{"compound": "SiC", "space_group": "P63/mmc", "method": "LDA", "unit cell volume (4 atoms) [Å³]": 56.61}